We ran DFT (r2SCAN) on In5KS8 (space group C2/m, #12) and found that its energy released on O2 uptake is 4.39 eV per molecule and its O2 uptake by weight in the first reaction step is 3.7 %.

When Tb4Se5 (space group I4/m, #87) (species: O2) is calculated with r2SCAN+rVV10, the energy released on O2 uptake is 11.24 eV per molecule and the O2 uptake by weight in the first reaction step is 1.6 %.